Computed values

[DFT-HSE06] K₃ScH₂F₄ (C2/m, monoclinic): volume of the conventional unit cell (Z = 2) = 361.7 Å³
[DFT-HSE06] B5P2AsBi2 (C2): volume of the unit cell (20 atoms) = 297.7 Å³, volume per atom = 14.88 Å³
[DFT-r2SCAN] Nb₁₂CrGa₅C₆ (niobium chromium gallium carbide) (Cm, monoclinic): volume of the unit cell = 689.3 Å³, number of formula units Z = 2, volume per atom = 14.36 Å³
[optB86b-vdW] Li₂B₄O₇ (LTB) (I4₁cd, tetragonal): unit cell volume (Z = 8) = 925.6 Å³
[DFT-r2SCAN] BaSrLaTaO6 (Cm): unit-cell volume = 313.6 Å³, number of formula units Z = 2
[DFT-PBEsol] TiRuPtAl intermetallic (F-43m, cubic): cell volume (Z = 4) = 227.0 Å³, volume per atom = 14.19 Å³
[DFT-r2SCAN] GeSnO₄ (P2₁/c, monoclinic): unit-cell volume = 127.6 Å³, number of atoms in the cell = 12, volume per atom = 10.63 Å³
[DFT-PBEsol] NaIrO3 (Cmcm): cell volume (Z = 4) = 224.0 Å³
[DFT-PBE] Sc₃Zr(BO₃)₄ (R32, rhombohedral): unit-cell volume (hexagonal axes, 60 atoms) = 637.2 Å³
[HSEsol] KSnAs (potassium tin arsenide) (P6₃mc, hexagonal): volume of the conventional unit cell = 184.0 Å³, number of atoms in the cell = 6, volume per atom = 30.66 Å³
[r2SCAN+rVV10] Cd₅O₂(OH)₆ (R-3m, rhombohedral): cell volume V (hexagonal axes) = 653.2 Å³, number of atoms in the cell = 57
[r2SCAN+SOC] La₅YAu₄Ag₂ intermetallic (I4mm, tetragonal): unit cell volume (24 atoms) = 633.5 Å³